Simulation summary

Compound & Symmetry & Case & Functional & Remark & Result & measured \\
\hline
BaZrN$_{2}$(001) [P4/nmm] covered by TiC(100) [Fm-3m] & - & - & r2SCAN+rVV10 & - & smallest cross-interface atomic separation 2.18 Å; dipole potential step across the interface 3.75 eV & - \\
Ni(VO)2(PO4)2·4H2O & I4/m & - & r2SCAN+U & - & elastic modulus c$_{11}$ 162 GPa; elastic modulus c$_{12}$ 52.7 GPa; elastic modulus c$_{13}$ 41.7 GPa; elastic modulus c$_{33}$ 129 GPa; elastic modulus c$_{44}$ 21.1 GPa; elastic modulus c$_{66}$ 40.5 GPa & - \\
tetragonal InZr$_{2}$ScN & P4/mmm, No. 123 & - & r2SCAN & - & Sc 3d orbital occupancy per atom 1.8; E$_{F}$-referenced center of mass of the occupied Sc 3d partial DOS -2.33 eV; Zr 4d orbital occupancy per atom 2.9; E$_{F}$-referenced center of mass of the occupied Zr 4d partial DOS -2.43 eV; In 5s orbital occupancy per atom 1.1; E$_{F}$-referenced center of mass of the occupied In 5s partial DOS -6.72 eV & - \\
tetragonal Ag$_{2}$Pd$_{5}$Mg & I4/mmm, No. 139 & - & r2SCAN & - & Pd 4d orbital occupancy per atom 9.5; E$_{F}$-referenced center of mass of the occupied Pd 4d partial DOS -2.30 eV; Ag 4d orbital occupancy per atom 9.8; E$_{F}$-referenced center of mass of the occupied Ag 4d partial DOS -4.35 eV & - \\
monoclinic ZnH$_{4}$C$_{4}$O$_{4}$ & C2, No. 5 & - & r2SCAN & - & RI for light linearly polarised in the direction θ = 36° (from z), φ = 180° (from x) 1.510; refractive index for light polarized along the b axis 1.545; RI for light linearly polarised in the direction θ = 54° (from z), φ = 0° (from x) 1.638 & - \\
2H-GeC & - & - & HSE06 & - & theoretical minimum direct energy gap 4.03 eV; theoretical band-gap energy (incl. SOC) 3.24 eV & - \\
tetragonal ErRh2B2C & I4/mmm, No. 139 & - & r2SCAN & - & B$_{0}$ 218 GPa & - \\
tetragonal ZnPt$_{4}$La$_{2}$Ge$_{3}$ & P-4m2, No. 115 & - & r2SCAN & - & formation energy per atom -1.02 eV/atom & - \\
rhombohedral ZnMg$_{8}$Sr$_{3}$ & R3m, No. 160 & - & r2SCAN & - & density 2.49 g/cm³ & - \\
monoclinic La$_{2}$SrTeO$_{7}$ & P2$_{1}$/c, No. 14 & - & r2SCAN & - & shear modulus μ 54.2 GPa; Young's modulus 138 GPa; lateral contraction ratio ν 0.27; density 6.34 g/cm³; bulk modulus 100 GPa; elastic anisotropy index Aᵁ 0.25 & - \\
KPuCl6 & C2/m & - & r2SCAN+rVV10 & - & theoretical minimum direct energy gap 0.86 eV; theoretical band-gap energy (incl. SOC) 1.02 eV & - \\
crystalline MoNi on an Al$_{2}$O$_{3}$ substrate, with 2 O/nm² at the interface & - & - & r2SCAN & a learned potential made the glass & work function of the separated electrode 4.660 eV; rigid work of separation 2.366 J/m² & - \\
tetragonal Ga$_{5}$Be$_{2}$Si$_{2}$BAs$_{10}$ & I-4, No. 82 & - & r2SCAN & - & shear modulus μ 58 GPa; Young's modulus 141 GPa & - \\
rhombohedral ordered Cs0.375Rb0.5K0.125Cl & R-3m, rhombohedral & - & r2SCAN+rVV10 & - & energy separation between the two highest valence bands 0.00 eV & - \\
tetragonal RuCoNbSc & P4mm, No. 99 & - & r2SCAN & - & magnitude of e²qQ/h at the Nb site 19.0 MHz; highest Nb NQR frequency 3.16 MHz; zz component of the Co electric-field-gradient tensor in its principal axis system 0.86 ×10²¹ V/m²; Co quadrupolar asymmetry parameter η$_{Q}$ 0.00; magnitude of e²qQ/h at the Co site 8.77 MHz; highest Co NQR frequency 1.88 MHz & - \\
amorphous Si95Ca5 oxide & - & - & r2SCAN+rVV10 & a learned potential made the glass; this method failed its lab check; its conductivities tend to be low & Allen–Feldman thermal conductivity κ$_{AF}$ at T = 100 K 0.482 W/(m K); Allen–Feldman thermal conductivity κ$_{AF}$ at T = 150 K 0.668 W/(m K); Allen–Feldman thermal conductivity κ$_{AF}$ at T = 200 K 0.798 W/(m K); Allen–Feldman thermal conductivity κ$_{AF}$ at T = 250 K 0.892 W/(m K); Allen–Feldman thermal conductivity κ$_{AF}$ at T = 400 K 1.06 W/(m K); Allen–Feldman thermal conductivity κ$_{AF}$ at T = 500 K 1.12 W/(m K) & - \\
1T-VSeS & P3m1 & - & r2SCAN+rVV10 & - & resistivity–mean free path product along the worst axis 443 ×10⁻¹⁶ Ω m²; current spin polarization -48 % & - \\
monoclinic In$_{2}$Ag$_{2}$SiSe$_{6}$ & Cc, No. 9 & holes & r2SCAN with spin–orbit coupling & The undoped crystal's own electrons and holes change the coefficient by 10 μV/K or more up to 10¹⁸ per cm³ at 900 K, and the second set's often at heavier doping and lower temperature too. Those values hang on the gap, and on giving electrons and holes the same relaxation time. r2SCAN usually makes a gap too narrow. HSE06 gives these bands a gap of 1.41 eV & maximum S²σ/τ at 300 K for abs(S) ≥ 100 μV/K 5.4 ×10¹⁰ W/(m K² s) & - \\
MgGa2Se4 & I-4 & - & r2SCAN+rVV10 & - & volume 25.1 Å³ per atom & - \\
GeO2 on Ge(111) & - & - & r2SCAN with dielectric-dependent hybrid r2SCAN band edges & a learned potential made the glass; this method missed its lab check & valence-band offset ΔE$_{v}$ (barrier for holes) 4.94 eV; IPE barrier Φ$_{e}$ 2.36 eV & the interface of Ge with GeO2: valence band offset = 3.8 eV (Ge's edge is the higher) \\
monoclinic LaSrBr$_{5}$ & P2$_{1}$/m, No. 11 & - & r2SCAN+rVV10 shifted to the HSE06 gap & - & static index of refraction (electronic only) 1.88; electronic part of the relative permittivity (ε$_{el}$) 3.52; index of refraction n for 589 nm light 1.92; optical anisotropy Δn in the long-wavelength limit 0.021; double refraction for 589 nm light 0.024; Abbe number V$_{d}$ 28 & - \\
PmPo(100) [Fm-3m] covered by LiGa(100) [Fd-3m] & - & - & r2SCAN+rVV10 & - & work of separation 1.05 J/m²; smallest cross-interface atomic separation 2.90 Å; ΔΦ (LiGa relative to PmPo) 0.41 eV & - \\
monoclinic SnU$_{2}$Rb$_{2}$Se$_{6}$ & C2/m, No. 12 & - & HSE06 & - & theoretical E$_{gap}$ 1.85 eV & - \\
monoclinic IrYCaGe$_{2}$ & C2/m, No. 12 & - & r2SCAN & - & unscreened Drude ħω_p 3.07 eV; smallest eigenvalue of the unscreened plasma frequency tensor 1.37 eV; lowest plasmon energy ħω_pl 15.46 eV; solar absorptivity of the opaque material 53 %; visible light transmission (VLT) through a 10 nm film 31 %; hyperbolic bandwidth 0.00 eV & - \\